Computed values

Compound & Symmetry & Method & Remark & Result \\
\hline
Cs$_{2}$KAg$_{3}$C$_{6}$ & C2/m & PET-OMAD-S (machine-learned potential) & - & cell volume V (Z = 2) 661.9 Å³ \\
ordered Sn$_{0.25}$Si$_{0.25}$Ge$_{0.5}$ & R3m & PET-OMAD-S (machine-learned potential) & - & unit cell volume (hexagonal axes) 296.6 Å³; number of atoms in the cell 12 \\
MnPdPtCo & P4mm & DFT (PBEsol) & doubtful: it relaxed to a cell whose proportions differ from the given one's by over 8% & volume of the conventional unit cell (Z = 1) 52.97 Å³ \\
Na$_{2}$In$_{3}$Br$_{5}$ & C2/m & DFT (PBEsol) & - & cell volume V (20 atoms) 617.7 Å³ \\
CoPdHf3Si4 & Cm & hybrid DFT (HSE06) & - & unit cell volume (Z = 2) 279.7 Å³; volume per atom 15.54 Å³ \\
Hf$_{3}$FeGe$_{3}$ & C2/m & DFT (r2SCAN) & - & unit cell volume (28 atoms) 479.1 Å³ \\
Al6P5As & P3m1 & DFT (PBE) & - & unit cell volume (12 atoms) 255.4 Å³; volume per atom 21.29 Å³ \\
BaHfS3 & P3m1 & MACE-MPA-0 (machine-learned potential) & - & unit cell volume (Z = 1) 128.1 Å³ \\